{"compound": "KCu2F8", "space_group": "I422", "method": "r2SCAN meta-GGA", "size of the Cu NMR quadrupolar coupling C_Q [MHz]": 85.8, "maximum copper nuclear quadrupole resonance (NQR) frequency [MHz]": 43.8, "electric field gradient V_zz at F [×10²¹ V/m²]": 20.0, "η of the EFG at F": 0.40}
{"compound": "HfTi2NiPd3As4", "space_group": "Pm", "method": "r2SCAN meta-GGA", "formation energy per atom [eV/atom]": -0.76}
{"compound": "VFe3Ni4", "space_group": "I4/mmm", "method": "r2SCAN meta-GGA", "size of the Ni NMR quadrupolar coupling C_Q [MHz]": 4.87, "maximum nickel nuclear quadrupole resonance (NQR) frequency [MHz]": 2.44}
{"compound": "trigonal W3MoS3Se5", "space_group": "P3m1, No. 156", "method": "PBEsol+DMFT", "highest long-lived on-site d-electron moment in the paramagnetic (PM) phase [μ_B]": 0.000, "max. instantaneous d moment [μ_B]": 1.749}
{"compound": "monoclinic CaVSi2O6", "space_group": "C2/c, No. 15", "method": "r2SCAN+U+rVV10", "net spin moment [μB per atom]": 0.00}
{"compound": "monoclinic CsRbAuSb", "space_group": "P21/m, No. 11", "system": "at a temperature of 300 K", "method": "r2SCAN+rVV10", "lattice thermal conductivity along the a axis within a single 100 nm grain [W/mK]": 0.40, "lattice thermal conductivity along the b axis within a single 100 nm grain [W/mK]": 0.35, "lattice thermal conductivity κ_L of an individual 100 nm crystallite along the c axis [W/mK]": 0.42}
{"compound": "tetragonal Sr2ZrF8", "space_group": "I-42m, No. 121", "method": "r2SCAN meta-GGA", "formation energy per atom [eV/atom]": -4.13}
{"compound": "Sr5Ge4", "space_group": "Pnma", "method": "r2SCAN meta-GGA", "net spin moment [μB per atom]": 0.18}
{"compound": "amorphous Al57Si33Y10 oxide", "method": "r2SCAN+rVV10", "remark": "a learned potential made the glass", "glass-limit thermal conductivity at room temperature from Cahill's formula [W/mK]": 1.2, "κ_min (Cahill-Pohl, high-T limit) [W/mK]": 1.5, "longitudinal elastic wave speed [km s⁻¹]": 6.74, "transverse sound velocity [km s⁻¹]": 3.70}
{"compound": "monoclinic KH4C2PO6", "space_group": "P21, No. 4", "method": "r2SCAN meta-GGA", "remark": "without LO-TO splitting", "highest optical phonon frequency at Γ [cm⁻¹]": 3113}
{"compound": "YInS2", "space_group": "R-3m", "method": "PET-MAD-S 1.6 (machine-learned potential)", "bulk elastic modulus [GPa]": 50}
{"compound": "tetragonal La2BiSb4", "space_group": "P-4m2, No. 115", "method": "r2SCAN+rVV10", "ħω_p [eV]": 3.19, "v_F,rms [×10⁵ m/s]": 5.72, "ρλ [×10⁻¹⁶ Ω m²]": 31.0, "minimum plasma frequency [eV]": 1.33, "largest principal value of ω_p [eV]": 3.79, "product of bulk resistivity and mean free path (ρ_0λ) along the optimal axis [×10⁻¹⁶ Ω m²]": 22.5}
{"compound": "monoclinic ZrO2", "space_group": "P21/c, No. 14", "system": "aluminum–carbon complex (Al_Zr–C_O)", "method": "r2SCAN meta-GGA", "metastable transition level ε(3+/4+) measured from the VBM [eV]": 0.50, "metastable transition level ε(0/+) measured from the VBM [eV]": 3.07, "metastable acceptor ionization energy (−/0) [eV]": 2.95, "metastable transition level ε(2−/−) measured from the VBM [eV]": 2.60, "metastable transition level ε(3−/2−) measured from the VBM [eV]": 2.68}
{"compound": "ScCuZn3", "space_group": "P21/m", "method": "r2SCAN meta-GGA", "hyperbolic spectral bandwidth Δ(ħω) [eV]": 0.00, "interband ε_2 averaged over 800–2500 nm": 42}
{"compound": "MgBe2P2", "space_group": "P-3m1", "method": "HSE06 hybrid DFT", "theoretical direct gap E_g^dir [eV]": 3.51}
{"compound": "orthorhombic BaMgH4", "space_group": "Cmcm, No. 63", "method": "r2SCAN meta-GGA", "5p orbital population per Ba atom (occupied states)": 6.0, "centroid of the occupied Ba 5p PDOS (E_VBM = 0) [eV]": -12.37, "1s orbital population per H atom (occupied states)": 1.6, "centroid of the occupied H 1s PDOS (E_VBM = 0) [eV]": -2.42}